tetragonal Ca6As3O2 (space group No. 139); r²SCAN; occupation n_4s per As atom 1.8; centre of gravity of the occupied As 4s states with respect to the Fermi energy -9.11 eV; occupation n_4p per As atom 4.8; centre of gravity of the occupied As 4p states with respect to the Fermi energy -0.87 eV; occupation n_2p per O atom 5.4; centre of gravity of the occupied O 2p states with respect to the Fermi energy -2.77 eV
orthorhombic KCdPO4 (space group No. 63); r²SCAN; occupation n_2p per O atom 5.2; occupied O 2p band centre relative to the VBM -2.53 eV
orthorhombic Ba2MgSe3 (space group No. 62); r2SCAN+rVV10; occupation n_5p per Ba atom 6.0; occupied Ba 5p band centre relative to the VBM -12.15 eV; occupation n_4p per Se atom 5.4; occupied Se 4p band centre relative to the VBM -1.30 eV
monoclinic Mo2Cr4Ge3C3 (space group No. 15); r²SCAN; occupation n_4p per Ge atom 2.8; centre of gravity of the occupied Ge 4p states with respect to the Fermi energy -3.86 eV; occupation n_2p per C atom 3.2; centre of gravity of the occupied C 2p states with respect to the Fermi energy -4.79 eV
Ca3Pd3Ga8 (space group C2/m); r²SCAN; occupation n_4d per Pd atom 9.3; centre of gravity of the occupied Pd 4d states with respect to the Fermi energy -3.62 eV; occupation n_4s per Ga atom 1.2; centre of gravity of the occupied Ga 4s states with respect to the Fermi energy -6.51 eV; occupation n_4p per Ga atom 2.3; centre of gravity of the occupied Ga 4p states with respect to the Fermi energy -3.22 eV
tetragonal K4ZrTe4 (space group No. 137); r2SCAN+rVV10; occupation n_3p per K atom 6.0; occupied K 3p band centre relative to the VBM -13.56 eV; occupation n_4d per Zr atom 2.9; occupation n_5s per Te atom 1.8; occupied Te 5s band centre relative to the VBM -9.54 eV; occupation n_5p per Te atom 4.9
orthorhombic AuAsTe (space group No. 29); r2SCAN+rVV10; occupation n_5s per Te atom 1.9; occupied Te 5s band centre relative to the VBM -11.57 eV; occupation n_5p per Te atom 4.2; occupied Te 5p band centre relative to the VBM -3.26 eV
Sc2IrPtGa4 (space group Amm2); r²SCAN; occupation n_3d per Sc atom 1.8; centre of gravity of the occupied Sc 3d states with respect to the Fermi energy -2.15 eV; occupation n_5d per Ir atom 8.1; centre of gravity of the occupied Ir 5d states with respect to the Fermi energy -2.79 eV; occupation n_5d per Pt atom 8.9; centre of gravity of the occupied Pt 5d states with respect to the Fermi energy -3.94 eV
orthorhombic RbMnZrF7 (space group No. 63); r2SCAN+U; occupation n_2p per F atom 5.6; occupied F 2p band centre relative to the VBM -3.80 eV
FeB-type YbCu; r²SCAN; occupation n_5d per Yb atom 1.8; centre of gravity of the occupied Yb 5d states with respect to the Fermi energy -2.32 eV; occupation n_4f per Yb atom 13.7; centre of gravity of the occupied Yb 4f states with respect to the Fermi energy -0.33 eV; occupation n_3d per Cu atom 9.7; centre of gravity of the occupied Cu 3d states with respect to the Fermi energy -3.26 eV
orthorhombic KNa2AlO3 (space group No. 62); r²SCAN; occupation n_3p per K atom 5.9; occupied K 3p band centre relative to the VBM -12.48 eV; occupation n_3p per Al atom 0.8; occupied Al 3p band centre relative to the VBM -2.45 eV; occupation n_2p per O atom 5.3; occupied O 2p band centre relative to the VBM -1.35 eV
rhombohedral Tl3Pu3HfS8 (space group No. 166); r2SCAN+rVV10; occupation n_6s per Tl atom 1.9; occupied Tl 6s band centre relative to the VBM -4.85 eV; occupation n_6p per Tl atom 0.9; occupation n_6d per Pu atom 2.0; occupation n_5f per Pu atom 5.3; occupied Pu 5f band centre relative to the VBM -0.66 eV
LaIr2Ga3 (space group Cmcm); r²SCAN; occupation n_4s per Ga atom 1.0; centre of gravity of the occupied Ga 4s states with respect to the Fermi energy -7.33 eV; occupation n_4p per Ga atom 2.1; centre of gravity of the occupied Ga 4p states with respect to the Fermi energy -3.76 eV
YCu3O4 (space group Pm-3n); r2SCAN+U; occupation n_4d per Y atom 1.2; centre of gravity of the occupied Y 4d states with respect to the Fermi energy -5.26 eV; occupation n_3d per Cu atom 9.4; centre of gravity of the occupied Cu 3d states with respect to the Fermi energy -4.28 eV; occupation n_2p per O atom 5.1; centre of gravity of the occupied O 2p states with respect to the Fermi energy -4.76 eV
triclinic C18H14N4O2S (space group No. 2); r2SCAN+rVV10; occupation n_2p per N atom 2.9; occupied N 2p band centre relative to the VBM -5.10 eV; occupation n_3p per S atom 3.8; occupied S 3p band centre relative to the VBM -3.36 eV
orthorhombic ScZr6Zn (space group No. 38); r²SCAN; occupation n_3d per Sc atom 1.8; centre of gravity of the occupied Sc 3d states with respect to the Fermi energy -1.13 eV; occupation n_4d per Zr atom 3.2; centre of gravity of the occupied Zr 4d states with respect to the Fermi energy -1.36 eV; occupation n_3d per Zn atom 9.9; centre of gravity of the occupied Zn 3d states with respect to the Fermi energy -7.04 eV
rhombohedral ZnMnSe2 (space group No. 160); r²SCAN; occupation n_3d per Zn atom 10; occupied Zn 3d band centre relative to the VBM -6.66 eV; occupation n_3d per Mn atom 5.3; occupied Mn 3d band centre relative to the VBM -2.65 eV; occupation n_4p per Se atom 5.1; occupied Se 4p band centre relative to the VBM -2.70 eV
Mg2IrAg2 (space group I4/mmm); r²SCAN; occupation n_5d per Ir atom 8.7; centre of gravity of the occupied Ir 5d states with respect to the Fermi energy -2.13 eV; occupation n_4d per Ag atom 9.9; centre of gravity of the occupied Ag 4d states with respect to the Fermi energy -4.98 eV
orthorhombic PdBiSb (space group No. 31); r2SCAN+rVV10; occupation n_5s per Sb atom 1.7; centre of gravity of the occupied Sb 5s states with respect to the Fermi energy -9.31 eV; occupation n_5p per Sb atom 3.3; centre of gravity of the occupied Sb 5p states with respect to the Fermi energy -3.09 eV
La2Pt2In (space group Cmmm); r²SCAN; occupation n_5s per In atom 1.3; centre of gravity of the occupied In 5s states with respect to the Fermi energy -5.45 eV; occupation n_5p per In atom 2.0; centre of gravity of the occupied In 5p states with respect to the Fermi energy -1.77 eV
cubic Th3HgC (space group No. 221); r²SCAN; occupation n_2p per C atom 2.9; centre of gravity of the occupied C 2p states with respect to the Fermi energy -2.66 eV
Pd3AgZn4 (space group Pmmm); r²SCAN; occupation n_4d per Pd atom 9.6; centre of gravity of the occupied Pd 4d states with respect to the Fermi energy -3.29 eV; occupation n_4d per Ag atom 9.9; centre of gravity of the occupied Ag 4d states with respect to the Fermi energy -5.62 eV; occupation n_3d per Zn atom 10; centre of gravity of the occupied Zn 3d states with respect to the Fermi energy -7.57 eV
C8H12CuN4O6V2 (space group P21/c); r2SCAN+rVV10; occupation n_2p per O atom 4.8; occupied O 2p band centre relative to the VBM -3.02 eV; occupation n_2p per N atom 3.3; occupied N 2p band centre relative to the VBM -5.05 eV; occupation n_1s per H atom 0.7; occupied H 1s band centre relative to the VBM -6.02 eV
orthorhombic Rb5As2I2 (space group No. 64); r2SCAN+rVV10; occupation n_5p per I atom 5.7; centre of gravity of the occupied I 5p states with respect to the Fermi energy -3.86 eV